DFT results

r2SCAN+rVV10 run on TlNbOBr4 in C2, no. 5 finished: C11 = 27.4 GPa, C12 = 9.7 GPa, C13 = 9.3 GPa, C22 = 67.7 GPa, C23 = 15.8 GPa, C33 = 45.9 GPa
r2SCAN meta-GGA run on Sr2Pd6Sn in C2/m finished: C11 = 136 GPa, C12 = 65.9 GPa, C13 = 77.7 GPa, C22 = 145 GPa, C23 = 82.9 GPa, C33 = 138 GPa
r2SCAN+rVV10 run on K2CuP3S9 in P21/c finished: C44 = 8.5 GPa, C55 = 6.1 GPa, C66 = 6.1 GPa, C15 = 2.4 GPa, C25 = -0.8 GPa, C35 = 0.6 GPa
r2SCAN meta-GGA run on Ag10Si4O13 in P-1, no. 2 finished: C24 = 2.1 GPa, C25 = 6.9 GPa, C26 = -3.8 GPa, C34 = 6.0 GPa, C35 = 5.8 GPa, C36 = 11.2 GPa